We ran r2SCAN on AcSbO2Se (space group Cmcm) and found that its field gradient Vzz (O) is 5.85 ×10²¹ V/m², its field gradient's asymmetry (O) is 0.79, its quadrupole coupling size (O) is 3.62 MHz, its highest NQR line (O) is 0.992 MHz, its field gradient Vzz (Se) is -1.79 ×10²¹ V/m² and its field gradient's asymmetry (Se) is 0.22.

When Ca2RuZn6 (space group P-3m1) is calculated with r2SCAN, the field gradient Vzz (Ca) is 1.67 ×10²¹ V/m², the field gradient's asymmetry (Ca) is 0.00, the quadrupole coupling size (Ca) is 1.65 MHz, the highest NQR line (Ca) is 0.353 MHz, the field gradient Vzz (Ru) is 1.15 ×10²¹ V/m² and the field gradient's asymmetry (Ru) is 0.00.

We ran r2SCAN+U on Ag2FeF6 (space group P42/mnm) and found that its field gradient Vzz (Ag) is 10.4 ×10²¹ V/m², its field gradient's asymmetry (Ag) is 0.12, its field gradient Vzz (Fe) is -3.59 ×10²¹ V/m² and its field gradient's asymmetry (Fe) is 0.66.

When La4IrAl (space group F-43m) is calculated with r2SCAN, the field gradient Vzz (Al) is 0.41 ×10²¹ V/m², the field gradient's asymmetry (Al) is 0.00, the quadrupole coupling size (Al) is 1.44 MHz and the highest NQR line (Al) is 0.432 MHz.